formula	space group	theory	result
MgSiS₃	P2₁/m, monoclinic	r²SCAN+SOC	valence spin splitting 0.00 meV; valence spin splitting coefficient α 0.00 eV Å; conduction spin splitting 0.00 meV; conduction spin splitting coefficient α 0.00 eV Å
CeH₂CP₂O₆	C2/m, monoclinic	r²SCAN+U	electron density of states mass 35 m_e; effective density of conduction states at 300 K 5.3e+21 per cm³; distance to the next conduction band 0.00 eV; hole mass 3.2 m_e; hole density of states mass 7.8 m_e; effective density of valence states at 300 K 5.5e+20 per cm³